First-principles data

[r²SCAN] Mo6ReIr (Pm-3): unit cell volume = 123.4 Å³, number of formula units Z = 1, volume per atom = 15.42 Å³
[GGA-PBE] K4BeP2 (R-3m): volume of the unit cell (hexagonal axes, Z = 3) = 686.7 Å³
[r²SCAN+rVV10] Cs3Nd2ScTe6 (C2/m): volume of the unit cell = 942.0 Å³, number of formula units Z = 2
[GFN1-xTB (tight binding)] InGa4AlN6 (P3m1): cell volume V = 162.3 Å³, number of formula units Z = 1
[MACE-MPA-0 (machine-learned potential)] chalcopyrite AgGaSe2 (I-42d): unit cell volume = 413.5 Å³, number of atoms in the cell = 16
[r²SCAN+rVV10] Li3Au2In3 (R3m): unit-cell volume (hexagonal axes, 24 atoms) = 425.0 Å³, volume per atom = 17.71 Å³
[r²SCAN] Ta4Mn3Os (Pmmm): unit cell volume (Z = 1) = 117.0 Å³
[GFN1-xTB (tight binding)] Ge5C3 (R3m): unit cell volume (hexagonal axes, Z = 3) = 386.0 Å³, volume per atom = 16.08 Å³
[r²SCAN] Ta3Cr5 (Cmmm): volume of the conventional unit cell = 221.1 Å³, number of formula units Z = 2
[GFN1-xTB (tight binding)] GaAl6As6Bi (R3m): cell volume V (hexagonal axes) = 1003 Å³, number of formula units Z = 3
[r²SCAN] RbBr2F (P4/nmm): cell volume V (8 atoms) = 241.8 Å³, volume per atom = 30.22 Å³
[r²SCAN] SrMgNi4 (F-43m): unit cell volume (24 atoms) = 356.4 Å³